At the r2SCAN+rVV10 level, C₁₀H₁₀Br₂Cl₄CuN₂ [#15] shows a magnetisation μ_0M of 0.029 T. According to r²SCAN, FrAmO₂(NO₃)₃ [#167] has a magnetisation μ_0M of 0.13 T. At the r²SCAN level, RbK₂PuF₆ [#14] shows a magnetisation μ_0M of 0.28 T. At the r²SCAN level, TaMnCoIr [#47] shows a magnetisation μ_0M of 1.16 T and a P(E_F) of 69 %. According to r²SCAN, Ta₂MoCo₉ [#123] has a magnetisation μ_0M of 0.37 T and a P(E_F) of -87 %. According to r2SCAN+rVV10, VW₂Te₂Se₄ [#156] has a magnetisation μ_0M of 0.057 T and a P(E_F) of -100 %. At the r²SCAN level, Mn₃Pt₄Au [#47] shows a magnetisation μ_0M of 0.44 T and a P(E_F) of 27 %. At the r2SCAN+U+rVV10 level, NaTl₃Mn₂Br₉ [#164] shows a magnetisation μ_0M of 0.24 T and a P(E_F) of 100 %. According to r²SCAN, Ba₄CuSb₃O₁₂ [#229] has a magnetisation μ_0M of 0.003 T and a P(E_F) of -86 %. At the r2SCAN+U level, Eu₄NiTi₃O₁₂ [#2] shows a magnetisation μ_0M of 1.19 T and a P(E_F) of 100 %. At the r²SCAN level, Fe₄Co₈Ga₃Ge [#166] shows a magnetisation μ_0M of 1.35 T and a P(E_F) of 40 %. At the r2SCAN+U+rVV10 level, Mn₃PtO₈ [#166] shows a magnetisation μ_0M of 0.81 T. At the r²SCAN level, YFeNiP₂ [#119] shows a magnetisation μ_0M of 0.30 T and a P(E_F) of -6 %. According to r²SCAN, HfZr₃N₂ [#164] has a magnetisation μ_0M of 0.092 T and a P(E_F) of -20 %. At the r2SCAN+U level, Ra₂PuO₂(PO₄)₂ [#12] shows a magnetisation μ_0M of 0.094 T. According to r2SCAN+U, Ba₂NiPtO₆ [#225] has a magnetisation μ_0M of 0.36 T and a P(E_F) of -100 %.